First-principles data

Formula; Space group; Functional; Result
rhombohedral CaNbO₃ (calcium niobium oxide); R3c; r²SCAN; "Nb quadrupolar coupling constant CQ (absolute value) 5.39 MHz; maximum niobium nuclear quadrupole resonance (NQR) frequency 0.899 MHz; oxygen electric field gradient (Vzz) 0.93 ×10²¹ V/m²; asymmetry parameter of the electric field gradient at O 0.85; O quadrupolar coupling constant CQ (absolute value) 0.573 MHz; maximum oxygen nuclear quadrupole resonance (NQR) frequency 0.155 MHz"
KAgThCl6; P-31c; r²SCAN+rVV10; "Cl quadrupolar coupling constant CQ (absolute value) 6.88 MHz; maximum chlorine nuclear quadrupole resonance (NQR) frequency 3.45 MHz"
cubic Cs₂UI₆ (cesium uranium iodide); Fm3̄m; r²SCAN+U; "I quadrupolar coupling constant CQ (absolute value) 175 MHz; maximum iodine nuclear quadrupole resonance (NQR) frequency 52.4 MHz"
Y3AgIn3Ge2; P-62m; r²SCAN; "In quadrupolar coupling constant CQ (absolute value) 135 MHz; maximum indium nuclear quadrupole resonance (NQR) frequency 22.3 MHz; germanium electric field gradient (Vzz) -10.1 ×10²¹ V/m²; asymmetry parameter of the electric field gradient at Ge 0.00; Ge quadrupolar coupling constant CQ (absolute value) 48.1 MHz; maximum germanium nuclear quadrupole resonance (NQR) frequency 8.01 MHz"
rhombohedral Na₃In₃SnS₈ (sodium indium tin sulfide); R3̄m; r²SCAN; "In quadrupolar coupling constant CQ (absolute value) 30.1 MHz; maximum indium nuclear quadrupole resonance (NQR) frequency 4.95 MHz; tin electric field gradient (Vzz) 1.11 ×10²¹ V/m²; asymmetry parameter of the electric field gradient at Sn 0.00"
LaMo2F11; Ibam; r²SCAN+U; "Mo quadrupolar coupling constant CQ (absolute value) 7.59 MHz; maximum molybdenum nuclear quadrupole resonance (NQR) frequency 2.10 MHz"
trigonal ordered Sr₀.₅Ca₀.₅CuSi; P3̄m1; r²SCAN; "Ca quadrupolar coupling constant CQ (absolute value) 1.17 MHz; maximum calcium nuclear quadrupole resonance (NQR) frequency 0.251 MHz; copper electric field gradient (Vzz) 2.77 ×10²¹ V/m²; asymmetry parameter of the electric field gradient at Cu 0.00; Cu quadrupolar coupling constant CQ (absolute value) 14.7 MHz; maximum copper nuclear quadrupole resonance (NQR) frequency 7.36 MHz"
Ag4SiO4; P42/n; r²SCAN; "O quadrupolar coupling constant CQ (absolute value) 3.32 MHz; maximum oxygen nuclear quadrupole resonance (NQR) frequency 0.919 MHz"
monoclinic Ba₂LaPaS₆ (barium lanthanum protactinium sulfide); P2₁/c; r²SCAN+rVV10; "La quadrupolar coupling constant CQ (absolute value) 8.91 MHz; maximum lanthanum nuclear quadrupole resonance (NQR) frequency 1.75 MHz; protactinium electric field gradient (Vzz) -3.54 ×10²¹ V/m²; asymmetry parameter of the electric field gradient at Pa 0.98"
monoclinic CaBiF₅ (calcium bismuth fluoride); P2₁/c; r²SCAN; "Bi quadrupolar coupling constant CQ (absolute value) 260 MHz; maximum bismuth nuclear quadrupole resonance (NQR) frequency 42.2 MHz"
monoclinic ordered PdIn₀.₅Al₀.₅; P2₁; r²SCAN; "Al quadrupolar coupling constant CQ (absolute value) 7.93 MHz; maximum aluminum nuclear quadrupole resonance (NQR) frequency 2.34 MHz"
tetragonal intermetallic Ca₂LaBi₅; I4/mmm; r²SCAN+rVV10; "La quadrupolar coupling constant CQ (absolute value) 7.50 MHz; maximum lanthanum nuclear quadrupole resonance (NQR) frequency 1.61 MHz"
orthorhombic Hf₂ZrIrCu₂Al₃; Amm2; r²SCAN; "Zr quadrupolar coupling constant CQ (absolute value) 22.2 MHz; maximum zirconium nuclear quadrupole resonance (NQR) frequency 6.67 MHz; copper electric field gradient (Vzz) -2.91 ×10²¹ V/m²; asymmetry parameter of the electric field gradient at Cu 0.28; Cu quadrupolar coupling constant CQ (absolute value) 15.5 MHz; maximum copper nuclear quadrupole resonance (NQR) frequency 7.83 MHz"
trigonal BaMgPt₂Si₂ (barium magnesium platinum silicide); P3̄m1; r²SCAN; "Mg quadrupolar coupling constant CQ (absolute value) 4.53 MHz; maximum magnesium nuclear quadrupole resonance (NQR) frequency 1.36 MHz; silicon electric field gradient (Vzz) 3.32 ×10²¹ V/m²; asymmetry parameter of the electric field gradient at Si 0.00"
monoclinic C₁₄H₁₆N₂S₂; P2₁/c; r²SCAN+rVV10; "S quadrupolar coupling constant CQ (absolute value) 26.7 MHz; maximum sulfur nuclear quadrupole resonance (NQR) frequency 13.7 MHz"
CaCu4Si2; I4/mcm; r²SCAN; "Cu quadrupolar coupling constant CQ (absolute value) 13.0 MHz; maximum copper nuclear quadrupole resonance (NQR) frequency 6.60 MHz; silicon electric field gradient (Vzz) -2.43 ×10²¹ V/m²; asymmetry parameter of the electric field gradient at Si 0.22"
LaNi4Au8; I4/mmm; r²SCAN; "Ni quadrupolar coupling constant CQ (absolute value) 14.4 MHz; maximum nickel nuclear quadrupole resonance (NQR) frequency 8.15 MHz"
tetragonal C₈H₄CuN₄NiS₄; P4₂/mmc; r²SCAN+rVV10; "Ni quadrupolar coupling constant CQ (absolute value) 65.4 MHz; maximum nickel nuclear quadrupole resonance (NQR) frequency 32.9 MHz; nitrogen electric field gradient (Vzz) -4.82 ×10²¹ V/m²; asymmetry parameter of the electric field gradient at N 0.26; N quadrupolar coupling constant CQ (absolute value) 2.38 MHz; maximum nitrogen nuclear quadrupole resonance (NQR) frequency 1.94 MHz"
tetragonal intermetallic TiTaBi; P4/nmm; r²SCAN+rVV10; "Ta quadrupolar coupling constant CQ (absolute value) 1203 MHz; maximum tantalum nuclear quadrupole resonance (NQR) frequency 258 MHz; bismuth electric field gradient (Vzz) -29.9 ×10²¹ V/m²; asymmetry parameter of the electric field gradient at Bi 0.00; Bi quadrupolar coupling constant CQ (absolute value) 305 MHz; maximum bismuth nuclear quadrupole resonance (NQR) frequency 50.8 MHz"
hexagonal ordered Ta₀.₅Nb₀.₅Se₂; P6̄m2; r²SCAN+rVV10; "Nb quadrupolar coupling constant CQ (absolute value) 61.5 MHz; maximum niobium nuclear quadrupole resonance (NQR) frequency 10.3 MHz"
monoclinic In₂ZrBr₆ (indium zirconium bromide); P2₁/c; r²SCAN+rVV10; "Zr quadrupolar coupling constant CQ (absolute value) 2.35 MHz; maximum zirconium nuclear quadrupole resonance (NQR) frequency 0.648 MHz"
rhombohedral MgVI₆ (magnesium vanadium iodide); R3̄m; r²SCAN+U+rVV10; "V quadrupolar coupling constant CQ (absolute value) 9.52 MHz; maximum vanadium nuclear quadrupole resonance (NQR) frequency 2.04 MHz; iodine electric field gradient (Vzz) 36.0 ×10²¹ V/m²; asymmetry parameter of the electric field gradient at I 0.50; I quadrupolar coupling constant CQ (absolute value) 599 MHz; maximum iodine nuclear quadrupole resonance (NQR) frequency 172 MHz"
hexagonal YRh₃Ge₂ (yttrium rhodium germanide); P6/mmm; r²SCAN; "Ge quadrupolar coupling constant CQ (absolute value) 49.1 MHz; maximum germanium nuclear quadrupole resonance (NQR) frequency 8.18 MHz"
tetragonal intermetallic SrPd₂GaSn; P4/nmm; r²SCAN; "Ga quadrupolar coupling constant CQ (absolute value) 12.8 MHz; maximum gallium nuclear quadrupole resonance (NQR) frequency 6.41 MHz; tin electric field gradient (Vzz) 1.77 ×10²¹ V/m²; asymmetry parameter of the electric field gradient at Sn 0.00"
trigonal LiYbAlCl₆ (lithium ytterbium aluminum chloride); P3̄1c; r²SCAN; "Cl quadrupolar coupling constant CQ (absolute value) 21.7 MHz; maximum chlorine nuclear quadrupole resonance (NQR) frequency 11.4 MHz"
DyPdGa2; Cmcm; r²SCAN; "Ga quadrupolar coupling constant CQ (absolute value) 15.8 MHz; maximum gallium nuclear quadrupole resonance (NQR) frequency 7.98 MHz"
ScNiC; P42/mmc; r²SCAN; "Ni quadrupolar coupling constant CQ (absolute value) 19.7 MHz; maximum nickel nuclear quadrupole resonance (NQR) frequency 10.2 MHz; carbon electric field gradient (Vzz) -2.61 ×10²¹ V/m²; asymmetry parameter of the electric field gradient at C 0.10"
monoclinic intermetallic Ti₄Nb₂In; C2/m; r²SCAN; "In quadrupolar coupling constant CQ (absolute value) 221 MHz; maximum indium nuclear quadrupole resonance (NQR) frequency 36.7 MHz"
orthorhombic intermetallic BaCuIn₂; Cmcm; r²SCAN; "Cu quadrupolar coupling constant CQ (absolute value) 9.55 MHz; maximum copper nuclear quadrupole resonance (NQR) frequency 5.04 MHz; indium electric field gradient (Vzz) 6.54 ×10²¹ V/m²; asymmetry parameter of the electric field gradient at In 0.92; In quadrupolar coupling constant CQ (absolute value) 122 MHz; maximum indium nuclear quadrupole resonance (NQR) frequency 18.9 MHz"
orthorhombic LaNi₂PN; Cmcm; r²SCAN; "Ni quadrupolar coupling constant CQ (absolute value) 16.2 MHz; maximum nickel nuclear quadrupole resonance (NQR) frequency 8.66 MHz; phosphorus electric field gradient (Vzz) 0.77 ×10²¹ V/m²; asymmetry parameter of the electric field gradient at P 0.72; nitrogen electric field gradient (Vzz) 5.75 ×10²¹ V/m²; asymmetry parameter of the electric field gradient at N 0.29"
cubic CaMo₂O₄ (calcium molybdenum oxide); Fd3̄m; r²SCAN+U; "Mo quadrupolar coupling constant CQ (absolute value) 2.11 MHz; maximum molybdenum nuclear quadrupole resonance (NQR) frequency 0.623 MHz; oxygen electric field gradient (Vzz) -2.77 ×10²¹ V/m²; asymmetry parameter of the electric field gradient at O 0.07; O quadrupolar coupling constant CQ (absolute value) 1.72 MHz; maximum oxygen nuclear quadrupole resonance (NQR) frequency 0.515 MHz"
orthorhombic intermetallic CaMgPt₂Ga₄; Amm2; r²SCAN; "Mg quadrupolar coupling constant CQ (absolute value) 8.76 MHz; maximum magnesium nuclear quadrupole resonance (NQR) frequency 2.35 MHz"